Calculated properties

InNaCs₂I₄ in P2/m, no. 10 by PBEsol → unit cell volume (Z = 1) 362.4 Å³, volume per atom 45.30 Å³
Ni₁₆Co₁₃ in I4̄3m, no. 217 by r2SCAN → unit-cell volume (Z = 2) 626.4 Å³
CaSrRbCsAs₂ in Pmm2, no. 25 by PBEsol → cell volume 222.0 Å³, number of atoms in the cell 6
Cd₂Mg₂SeTe₃ in R3m, no. 160 by SCAN → cell volume (hexagonal axes) 778.5 Å³, number of formula units Z 3
CoCuAl2 in R3m by PBEsol → unit cell volume (hexagonal axes, 12 atoms) 155.9 Å³, volume per atom 12.99 Å³
WK₂Cl₆ in Fm3̄m, no. 225 by PBEsol → unit cell volume 907.6 Å³, number of atoms in the cell 36
TiLi₄CO₆ in C2, no. 5 by PBEsol → unit-cell volume (24 atoms) 237.2 Å³
Ga₂Cu₂Zr in I4/mmm, no. 139 by LDA → unit cell volume (10 atoms) 147.0 Å³, volume per atom 14.70 Å³